According to DFT (r2SCAN), K$_2$AgCuF$_6$ in P4/mbm, no. 127 has a magnetic moment of 0.00 μB/formula unit. At the DFT-PBEsol level, V$_2$MnPd$_6$ in C2/m, no. 12 (remark: doubtful; other calculations of this phase find no net moment) shows a magnetic moment of 2.37 μB/formula unit.